Computed values

According to r2SCAN, YAG (Y$_{3}$Al$_{5}$O$_{12}$) (space group Ia-3d) has a B/G ratio of 1.65, a speed of longitudinal sound waves of 8.62 km s⁻¹, a speed of sound (transverse waves) of 4.99 km s⁻¹, a mean acoustic wave velocity of 5.54 km s⁻¹, a Debye temperature T$_{D}$ of 745 K and a minimum lattice thermal conductivity of 2.1 W/m·K. As measured, it has a longitudinal speed of sound of 8.56 km/s (garnet), a transverse speed of sound of 4.94 km/s (garnet, 298 K, zero-pressure intercept of fit to high-pressure data, sideband fluorescence) and a Debye temperature of 754 K (cubic, single crystal). At the r2SCAN level, orthorhombic Ni$_{4}$SnAs$_{3}$ (space group Imm2) (remark: metallic, and in good metals electrons carry most of the heat) shows a B/G ratio of 2.53, a speed of longitudinal sound waves of 5.17 km s⁻¹, a speed of sound (transverse waves) of 2.63 km s⁻¹, a mean acoustic wave velocity of 2.95 km s⁻¹, a Debye temperature T$_{D}$ of 358 K and a minimum lattice thermal conductivity of 0.97 W/m·K. According to r2SCAN, hexagonal YSc$_{5}$In$_{3}$ (space group P6$_{3}$/mcm) (remark: metallic, and in good metals electrons carry most of the heat) has a B/G ratio of 1.62, a speed of longitudinal sound waves of 4.91 km s⁻¹, a speed of sound (transverse waves) of 2.86 km s⁻¹, a mean acoustic wave velocity of 3.17 km s⁻¹, a Debye temperature T$_{D}$ of 327 K and a minimum lattice thermal conductivity of 0.71 W/m·K. According to r2SCAN, UOs2Si2 (space group I4/mmm) (remark: metallic, and in good metals electrons carry most of the heat) has a B/G ratio of 1.87, a speed of longitudinal sound waves of 4.91 km s⁻¹, a speed of sound (transverse waves) of 2.75 km s⁻¹, a mean acoustic wave velocity of 3.06 km s⁻¹, a Debye temperature T$_{D}$ of 356 K and a minimum lattice thermal conductivity of 0.89 W/m·K. At the r2SCAN level, PtNiLa₂N (space group P2₁/m) (remark: metallic, and in good metals electrons carry most of the heat) shows a B/G ratio of 4.18, a speed of longitudinal sound waves of 3.82 km s⁻¹, a speed of sound (transverse waves) of 1.63 km s⁻¹, a mean acoustic wave velocity of 1.84 km s⁻¹, a Debye temperature T$_{D}$ of 201 K and a minimum lattice thermal conductivity of 0.53 W/m·K. According to r2SCAN+rVV10, tetragonal CuZn$_{2}$GaTe$_{4}$ (space group I-42m) has a B/G ratio of 2.06, a speed of longitudinal sound waves of 3.93 km s⁻¹, a speed of sound (transverse waves) of 2.13 km s⁻¹, a mean acoustic wave velocity of 2.38 km s⁻¹, a Debye temperature T$_{D}$ of 235 K and a minimum lattice thermal conductivity of 0.50 W/m·K. According to r2SCAN+rVV10, Sr4InS5 (space group I4) (remark: metallic, and in good metals electrons carry most of the heat) has a B/G ratio of 1.75, a speed of longitudinal sound waves of 4.90 km s⁻¹, a speed of sound (transverse waves) of 2.79 km s⁻¹, a mean acoustic wave velocity of 3.10 km s⁻¹, a Debye temperature T$_{D}$ of 310 K and a minimum lattice thermal conductivity of 0.66 W/m·K. According to r2SCAN, tetragonal CaIrPtSi$_{2}$ (space group I-4m2) (remark: metallic, and in good metals electrons carry most of the heat) has a B/G ratio of 1.73, a speed of longitudinal sound waves of 5.26 km s⁻¹, a speed of sound (transverse waves) of 3.01 km s⁻¹, a mean acoustic wave velocity of 3.34 km s⁻¹, a Debye temperature T$_{D}$ of 389 K and a minimum lattice thermal conductivity of 0.96 W/m·K. At the r2SCAN level, monoclinic Sc$_{2}$PdZn$_{6}$ (space group C2/m) (remark: metallic, and in good metals electrons carry most of the heat) shows a B/G ratio of 3.80, a speed of longitudinal sound waves of 4.47 km s⁻¹, a speed of sound (transverse waves) of 1.97 km s⁻¹, a mean acoustic wave velocity of 2.23 km s⁻¹, a Debye temperature T$_{D}$ of 262 K and a minimum lattice thermal conductivity of 0.73 W/m·K. According to r2SCAN+rVV10, triclinic C$_{29}$H$_{29}$NO$_{8}$S$_{2}$ (space group P1) has a B/G ratio of 3.49, a speed of longitudinal sound waves of 3.41 km s⁻¹, a speed of sound (transverse waves) of 1.55 km s⁻¹, a mean acoustic wave velocity of 1.75 km s⁻¹, a Debye temperature T$_{D}$ of 244 K and a minimum lattice thermal conductivity of 0.79 W/m·K. According to r2SCAN, monoclinic Ba$_{3}$Ag$_{8}$In$_{3}$ (space group C2/m) (remark: metallic, and in good metals electrons carry most of the heat) has a B/G ratio of 2.95, a speed of longitudinal sound waves of 3.03 km s⁻¹, a speed of sound (transverse waves) of 1.46 km s⁻¹, a mean acoustic wave velocity of 1.64 km s⁻¹, a Debye temperature T$_{D}$ of 165 K and a minimum lattice thermal conductivity of 0.38 W/m·K. According to r2SCAN, triclinic Rb$_{2}$Cu(H$_{2}$P$_{2}$O$_{7}$)$_{2}$·2H$_{2}$O (space group P-1) has a B/G ratio of 1.74, a speed of longitudinal sound waves of 3.53 km s⁻¹, a speed of sound (transverse waves) of 2.01 km s⁻¹, a mean acoustic wave velocity of 2.24 km s⁻¹, a Debye temperature T$_{D}$ of 289 K and a minimum lattice thermal conductivity of 0.79 W/m·K. At the r2SCAN level, Ti2Ni-type Hf$_{2}$Pt shows a B/G ratio of 2.21, a speed of longitudinal sound waves of 4.12 km s⁻¹, a speed of sound (transverse waves) of 2.19 km s⁻¹, a mean acoustic wave velocity of 2.45 km s⁻¹, a Debye temperature T$_{D}$ of 268 K and a minimum lattice thermal conductivity of 0.64 W/m·K. At the r2SCAN level, ZnV4S8 (space group F-43m) shows a B/G ratio of 1.66, a speed of longitudinal sound waves of 6.08 km s⁻¹, a speed of sound (transverse waves) of 3.52 km s⁻¹, a mean acoustic wave velocity of 3.90 km s⁻¹, a Debye temperature T$_{D}$ of 444 K and a minimum lattice thermal conductivity of 1.1 W/m·K. According to r2SCAN, trigonal Sr$_{9}$In$_{3}$N$_{2}$ (space group P-3m1) (remark: metallic, and in good metals electrons carry most of the heat) has a B/G ratio of 1.28, a speed of longitudinal sound waves of 3.78 km s⁻¹, a speed of sound (transverse waves) of 2.34 km s⁻¹, a mean acoustic wave velocity of 2.58 km s⁻¹, a Debye temperature T$_{D}$ of 240 K and a minimum lattice thermal conductivity of 0.46 W/m·K. At the r2SCAN level, Ta3FeB7 (space group Cmcm) (remark: metallic, and in good metals electrons carry most of the heat) shows a B/G ratio of 1.45, a speed of longitudinal sound waves of 7.26 km s⁻¹, a speed of sound (transverse waves) of 4.35 km s⁻¹, a mean acoustic wave velocity of 4.81 km s⁻¹, a Debye temperature T$_{D}$ of 690 K and a minimum lattice thermal conductivity of 2.1 W/m·K. At the r2SCAN+rVV10 level, monoclinic MnP$_{2}$S$_{6}$ (space group C2) shows a B/G ratio of 1.52, a speed of longitudinal sound waves of 4.32 km s⁻¹, a speed of sound (transverse waves) of 2.56 km s⁻¹, a mean acoustic wave velocity of 2.84 km s⁻¹, a Debye temperature T$_{D}$ of 306 K and a minimum lattice thermal conductivity of 0.69 W/m·K. According to r2SCAN, hexagonal Sc$_{4}$GaGeC$_{2}$ (space group P-6m2) (remark: metallic, and in good metals electrons carry most of the heat) has a B/G ratio of 1.44, a speed of longitudinal sound waves of 6.76 km s⁻¹, a speed of sound (transverse waves) of 4.06 km s⁻¹, a mean acoustic wave velocity of 4.49 km s⁻¹, a Debye temperature T$_{D}$ of 520 K and a minimum lattice thermal conductivity of 1.3 W/m·K. According to r2SCAN, tetragonal Sr$_{2}$ZnGe$_{2}$O$_{7}$ (space group P-42$_{1}$m) has a B/G ratio of 2.25, a speed of longitudinal sound waves of 5.43 km s⁻¹, a speed of sound (transverse waves) of 2.87 km s⁻¹, a mean acoustic wave velocity of 3.21 km s⁻¹, a Debye temperature T$_{D}$ of 389 K and a minimum lattice thermal conductivity of 1.0 W/m·K. According to r2SCAN+U, tetragonal PbCo$_{2}$V$_{2}$O$_{8}$ (space group I4$_{1}$cd) has a B/G ratio of 1.93, a speed of longitudinal sound waves of 5.18 km s⁻¹, a speed of sound (transverse waves) of 2.87 km s⁻¹, a mean acoustic wave velocity of 3.20 km s⁻¹, a Debye temperature T$_{D}$ of 410 K and a minimum lattice thermal conductivity of 1.1 W/m·K. According to r2SCAN, cubic ThRu$_{2}$ (space group Fd-3m) (remark: metallic, and in good metals electrons carry most of the heat) has a B/G ratio of 15.1, a speed of longitudinal sound waves of 3.87 km s⁻¹, a speed of sound (transverse waves) of 0.96 km s⁻¹, a mean acoustic wave velocity of 1.09 km s⁻¹, a Debye temperature T$_{D}$ of 123 K and a minimum lattice thermal conductivity of 0.46 W/m·K. According to r2SCAN, BaSiF (space group R-3m) has a B/G ratio of 1.73, a speed of longitudinal sound waves of 4.73 km s⁻¹, a speed of sound (transverse waves) of 2.70 km s⁻¹, a mean acoustic wave velocity of 3.00 km s⁻¹, a Debye temperature T$_{D}$ of 314 K and a minimum lattice thermal conductivity of 0.70 W/m·K. At the r2SCAN level, η-Fe$_{5}$Si$_{3}$ (remark: metallic, and in good metals electrons carry most of the heat) shows a B/G ratio of 2.25, a speed of longitudinal sound waves of 6.59 km s⁻¹, a speed of sound (transverse waves) of 3.48 km s⁻¹, a mean acoustic wave velocity of 3.89 km s⁻¹, a Debye temperature T$_{D}$ of 514 K and a minimum lattice thermal conductivity of 1.5 W/m·K. Experimentally, it has a Debye temperature of 423 K (calorimetric). At the r2SCAN level, cubic Mn$_{4}$GeSe$_{8}$ (space group F-43m) (remark: metallic, and in good metals electrons carry most of the heat) shows a B/G ratio of 2.42, a speed of longitudinal sound waves of 3.69 km s⁻¹, a speed of sound (transverse waves) of 1.91 km s⁻¹, a mean acoustic wave velocity of 2.13 km s⁻¹, a Debye temperature T$_{D}$ of 225 K and a minimum lattice thermal conductivity of 0.52 W/m·K. At the r2SCAN level, orthorhombic Sc$_{3}$S (space group Cmcm) (remark: metallic, and in good metals electrons carry most of the heat) shows a B/G ratio of 1.49, a speed of longitudinal sound waves of 6.38 km s⁻¹, a speed of sound (transverse waves) of 3.80 km s⁻¹, a mean acoustic wave velocity of 4.20 km s⁻¹, a Debye temperature T$_{D}$ of 461 K and a minimum lattice thermal conductivity of 1.1 W/m·K. At the r2SCAN level, VW4Mo4 (space group Fmmm) (remark: metallic, and in good metals electrons carry most of the heat) shows a B/G ratio of 2.10, a speed of longitudinal sound waves of 5.80 km s⁻¹, a speed of sound (transverse waves) of 3.13 km s⁻¹, a mean acoustic wave velocity of 3.49 km s⁻¹, a Debye temperature T$_{D}$ of 417 K and a minimum lattice thermal conductivity of 1.1 W/m·K. At the r2SCAN+rVV10 level, triclinic Na$_{2}$Cu(C$_{5}$O$_{5}$)$_{2}$·6H$_{2}$O (space group P-1) shows a B/G ratio of 2.52, a speed of longitudinal sound waves of 4.76 km s⁻¹, a speed of sound (transverse waves) of 2.43 km s⁻¹, a mean acoustic wave velocity of 2.72 km s⁻¹, a Debye temperature T$_{D}$ of 379 K and a minimum lattice thermal conductivity of 1.2 W/m·K. At the r2SCAN level, tetragonal CaIr$_{2}$ZnSi (space group P4/nmm) (remark: metallic, and in good metals electrons carry most of the heat) shows a B/G ratio of 2.58, a speed of longitudinal sound waves of 4.77 km s⁻¹, a speed of sound (transverse waves) of 2.41 km s⁻¹, a mean acoustic wave velocity of 2.71 km s⁻¹, a Debye temperature T$_{D}$ of 313 K and a minimum lattice thermal conductivity of 0.81 W/m·K. According to r2SCAN, tetragonal Mg$_{4}$Rh$_{3}$Pd (space group I4/mmm) (remark: metallic, and in good metals electrons carry most of the heat) has a B/G ratio of 1.96, a speed of longitudinal sound waves of 5.37 km s⁻¹, a speed of sound (transverse waves) of 2.96 km s⁻¹, a mean acoustic wave velocity of 3.30 km s⁻¹, a Debye temperature T$_{D}$ of 399 K and a minimum lattice thermal conductivity of 1.0 W/m·K. At the r2SCAN level, tetragonal TaFe$_{2}$B$_{2}$ (space group I4/mmm) (remark: metallic, and in good metals electrons carry most of the heat) shows a B/G ratio of 1.58, a speed of longitudinal sound waves of 6.54 km s⁻¹, a speed of sound (transverse waves) of 3.83 km s⁻¹, a mean acoustic wave velocity of 4.25 km s⁻¹, a Debye temperature T$_{D}$ of 587 K and a minimum lattice thermal conductivity of 1.7 W/m·K. At the r2SCAN level, α-Cu$_{2}$V$_{2}$O$_{7}$ shows a B/G ratio of 2.68, a speed of longitudinal sound waves of 5.49 km s⁻¹, a speed of sound (transverse waves) of 2.74 km s⁻¹, a mean acoustic wave velocity of 3.08 km s⁻¹, a Debye temperature T$_{D}$ of 392 K and a minimum lattice thermal conductivity of 1.1 W/m·K. According to r2SCAN+U, orthorhombic Ni$_{3}$MoO$_{4}$(TeO$_{3}$)$_{2}$ (space group P2$_{1}$2$_{1}$2$_{1}$) has a B/G ratio of 1.65, a speed of longitudinal sound waves of 4.37 km s⁻¹, a speed of sound (transverse waves) of 2.53 km s⁻¹, a mean acoustic wave velocity of 2.81 km s⁻¹, a Debye temperature T$_{D}$ of 347 K and a minimum lattice thermal conductivity of 0.91 W/m·K.